At the HSE06 with spin-orbit coupling level, Pb2Bi2Te2Se3 [P-3m1] shows a band gap by HSE06 with spin-orbit coupling of 0.07 eV and an inversion energy by HSE06 (negative if inverted) of -0.07 eV.
According to HSE06 with spin-orbit coupling, Zn2SiTe4 [I-4] has a band gap by HSE06 with spin-orbit coupling of 1.17 eV, an inversion energy by HSE06 (negative if inverted) of 1.55 eV and a topological band gap by HSE06 of 0.00 eV.